Q: What does r2SCAN+rVV10 give for Sc₂Ag₂AlGa (space group Amm2) (remark: doubtful: the cell and its end members may not have kept one structure)?
A: The alloy formation enthalpy from the P-6m2 parent compounds ScAgGa and ScAgAl is -1.051 meV/atom.